| Crystal | Space group | Functional | Remark | Ratio of bulk modulus to shear modulus | Longitudinal wave speed cL [km/s] | Shear sound velocity [km/s] | Average sound velocity [km/s] | Debye temperature [K] | Minimum phonon thermal conductivity [W/mK] |
|---|---|---|---|---|---|---|---|---|---|
| cubic samarium stannate | Fd3̄m | DFT-r2SCAN | - | 1.87 | 6.54 | 3.65 | 4.06 | 511 | 1.4 |
| Cs(NH3)OH | P21/c | r2SCAN+rVV10 | - | 1.97 | 3.43 | 1.89 | 2.10 | 279 | 0.80 |
| tetragonal CaNi₂RhB | P4/mmm | DFT-r2SCAN | metallic, and in good metals electrons carry most of the heat | 2.19 | 5.95 | 3.17 | 3.54 | 447 | 1.2 |
| hexagonal SrAg₂In | P6₃/mmc | DFT-r2SCAN | metallic, and in good metals electrons carry most of the heat | 1.86 | 3.12 | 1.75 | 1.95 | 195 | 0.42 |